Calculated properties

| Compound | Symmetry | Case | Functional | Remark | Result |
|---|---|---|---|---|---|
| Cs3BiSb2O6 | P-3m1 | - | r²SCAN | - | occupation n_5s per Sb atom 1.3; centre of gravity of the occupied Sb 5s states with respect to the top of the valence band -6.91 eV; occupation n_5p per Sb atom 1.8; centre of gravity of the occupied Sb 5p states with respect to the top of the valence band -3.62 eV; occupation n_2p per O atom 5.1; centre of gravity of the occupied O 2p states with respect to the top of the valence band -2.69 eV |
| Mg-Al compound Mg2Al | Cmcm | - | r²SCAN | - | DOS at the Fermi level 0.43 per eV per atom |
| Co-Sn compound CoSn3 | P21/m | - | r²SCAN | - | occupation n_3d per Co atom 8.0; normalized first moment of the occupied Co 3d projected density of states about E_F -2.00 eV; occupation n_5s per Sn atom 1.5; normalized first moment of the occupied Sn 5s projected density of states about E_F -7.61 eV; occupation n_5p per Sn atom 2.6; normalized first moment of the occupied Sn 5p projected density of states about E_F -3.76 eV |
| amorphous In19Si17Se64 | - | - | r2SCAN+rVV10 | a learned potential made the glass | density ρ 4.29 g/cc |
| SrZnSbF | P4/nmm | - | r2SCAN+rVV10 | - | atomic volume 21.4 A^3/atom |
| CsSm2CuS4 | Cmcm | - | HSE | 4f levels left out | calculated energy gap 1.84 eV |
| MnVF4 (manganese vanadium fluoride) | Cmmm | - | r2SCAN+U and HSE06 | - | ion-clamped dielectric constant 2.34; ε_ion 3.17; refr. index 1.53; Δn 0.020; optical reflectivity at photon energies below E_g 0.044; optical polarizability 5.68 Å³ per formula unit |
| Te4O9 | R-3 | O 1s core level | HSE | - | core-level-to-VBM binding energy difference 527.36 eV |